{"formula": "orthorhombic CuTaS₃", "sg": "No. 62", "case": "at 300 K", "xc": "DFT-r2SCAN", "lattice thermal conductivity along the a axis [W/m-K]": 3.8, "lattice thermal conductivity κl in the b direction [W/m-K]": 15, "lattice thermal conductivity along the c axis [W/m-K]": 4.0}
{"formula": "monoclinic Li₃NiCoMnO₆", "sg": "No. 5", "xc": "r²SCAN+D3", "spin moment at the Ni site [Bohr magnetons]": 1.60, "spin moment at the Mn site [Bohr magnetons]": 2.53}
{"formula": "Ba4BiSe2", "sg": "I41/amd", "xc": "r²SCAN+rVV10", "magnetic moment at the Ba site [Bohr magnetons]": 0.05}
{"formula": "Mn2FeReO6", "sg": "P21/c", "xc": "r²SCAN+U shifted to the HSE06 gap", "n(0)": 3.21, "electronic dielectric constant": 10.3, "589 nm refractive index": 2.07, "long-wavelength refractive-index anisotropy": 0.817, "birefringence at 589 nm": 1.746, "photon energy hν at the 1 per micron onset of direct absorption [eV]": 0.96}
{"formula": "amorphous Hf₀.₅₆Al₀.₂₄Y₀.₂OxNy (N/(N+O) = 0.17)", "xc": "r²SCAN+rVV10", "remark": "a learned potential made the glass", "Cahill minimum lattice thermal conductivity at 300 K [W/m-K]": 0.97, "high-temperature minimum thermal conductivity (Cahill model) [W/m-K]": 1.1, "longitudinal sound speed cL [km/s]": 5.11, "transverse sound velocity [km/s]": 2.70}
{"formula": "Li(100) (Im-3m) covered by LaMg₂(100) (Fd-3m)", "xc": "r²SCAN+rVV10", "work of separation [J/m²]": 1.25, "shortest film–substrate distance [Å]": 2.74, "contact potential difference (CPD) [eV]": 0.19}
{"formula": "monoclinic Hf₃O₃N₂", "sg": "No. 8", "xc": "DFT-r2SCAN", "single-crystal elastic constant C44 [GPa]": 117, "single-crystal elastic constant C55 [GPa]": 90.7, "single-crystal elastic constant C66 [GPa]": 38.5, "single-crystal elastic constant C15 [GPa]": 6.3, "single-crystal elastic constant C25 [GPa]": 2.4, "single-crystal elastic constant C35 [GPa]": 0.4}
{"formula": "cubic La₆Al₂CO", "sg": "No. 225", "xc": "DFT-r2SCAN", "electric field gradient (EFG) Vzz at oxygen nuclei [×10²¹ V/m²]": 0.00}
{"formula": "tetragonal Ca₄PdPt", "sg": "No. 123", "xc": "DFT-r2SCAN", "density of states at the Fermi energy [per eV per atom]": 0.28}
{"formula": "orthorhombic Zr₃RhPt₂Zn₂Al", "sg": "No. 38", "xc": "DFT-r2SCAN", "DOS at EF with SOC [per eV per atom]": 0.57, "SOC-corrected cohesive energy [eV atom⁻¹]": 5.22}
{"formula": "hexagonal BaSrGa₂Ge₂", "sg": "No. 194", "xc": "DFT-r2SCAN", "plasma frequency ωp [eV]": 3.21, "vF,rms [×10⁵ m/s]": 5.21, "ρ0λ product [×10⁻¹⁶ Ω m²]": 25.9, "lowest free-carrier plasma energy [eV]": 3.08, "largest intraband plasma frequency [eV]": 3.45, "resistivity scaling figure of merit ρλ for the best axis [×10⁻¹⁶ Ω m²]": 25.1}
{"formula": "cubic Rb₂LiLuF₆", "sg": "No. 225", "xc": "DFT-HSE06", "computed lowest direct bandgap [eV]": 9.21, "computed electronic band gap Eg with SOC included [eV]": 9.06, "computed lowest direct bandgap including spin-orbit interaction [eV]": 9.06}
{"formula": "NaAu2", "sg": "Fd-3m", "xc": "DFT-r2SCAN", "electric field gradient (EFG) Vzz at sodium nuclei [×10²¹ V/m²]": 0.00}
{"formula": "trigonal Sc₃Cu₄Ga₂", "sg": "No. 164", "xc": "DFT-r2SCAN", "interband part of Im ε(ω) at a photon energy of 0.5 eV": 32, "interband part of Im ε(ω) at a photon energy of 0.75 eV": 29, "interband part of Im ε(ω) at a photon energy of 1 eV": 30, "interband part of Im ε(ω) at a photon energy of 1.25 eV": 32, "interband part of Im ε(ω) at a photon energy of 1.5 eV": 33, "interband part of Im ε(ω) at a photon energy of 2 eV": 16}
{"formula": "monoclinic Ti₂NiPd", "sg": "No. 6", "xc": "DFT-r2SCAN", "density of states at the Fermi energy [per eV per atom]": 0.86}
{"formula": "Ca2Cu(PO4)2", "sg": "C2/m", "xc": "r²SCAN+U+rVV10", "heat of formation [eV atom⁻¹]": -2.73}
{"formula": "orthorhombic Ba₂ZrO₄", "sg": "No. 55", "xc": "DFT-r2SCAN", "electron DOS mass mde [m_0]": 0.75, "effective density of states in the conduction band at 300 K [cm⁻³]": 1.6e+19, "energy difference between the first and second conduction bands [eV]": 0.37, "effective hole mass [m_0]": 2.2, "density of states effective mass of holes [m_0]": 3.3, "hole effective density of states (Nv) at 300 K [cm⁻³]": 1.5e+20}
{"formula": "orthorhombic Sc₆MgPd₅", "sg": "No. 71", "xc": "DFT-r2SCAN", "mean atomic volume [A^3/atom]": 18.5}
{"formula": "Li2CrCl4", "sg": "C2/c", "xc": "r²SCAN+U", "heat of formation [eV atom⁻¹]": -1.76}
{"formula": "rock-salt mercuric oxide", "case": "started as I4/mmm", "xc": "DFT-HSE06", "electronic DOS in a window of about ±0.2 eV centered on the Fermi energy [states/eV per atom]": 0.273, "Fermi velocity averaged over the Fermi surface [10⁵ m/s]": 3.119, "energy difference ΔE vs. the rock salt (B1) structure [meV per atom]": 0.00}
{"formula": "monoclinic Na₆ZnSn₂", "sg": "No. 12", "case": "tin-119 Mössbauer spectra", "xc": "DFT-r2SCAN", "isomeric shift of Sn referred to CaSnO₃ or SnO₂ [mm/s]": 1.93, "ΔEQ(Sn) [mm/s]": 0.27, "electric field gradient (EFG) Vzz at tin nuclei [×10²¹ V/m²]": -3.23, "EFG asymmetry parameter η at the Sn site": 0.25}
{"formula": "tetragonal Fe₆GaSi", "sg": "No. 123", "xc": "DFT-r2SCAN", "bulk modulus [GPa]": 173}
{"formula": "monoclinic HfZr₂PdNi₃Sb₄", "sg": "No. 6", "case": "+1.6% biaxial strain in the (001) plane, other dimensions held", "xc": "DFT-r2SCAN", "mean nearest-neighbour (NN) spacing [Å]": 2.614, "shortest bond length from Hf to its first coordination sphere [Å]": 2.693, "maximum first-shell bond length around hafnium [Å]": 3.322}
{"formula": "trigonal NaGeBiTe₃(11-20)", "sg": "No. 156", "case": "10.8 Å film", "xc": "DFT-r2SCAN", "conduction band minimum below the vacuum level [eV]": 3.92}